DFT results

Task: estimate the PBEsol+DMFT result for trigonal BaCrO6P (space group P312).
Answer: electronic specific heat coefficient 49.230 mJ/(mol K²)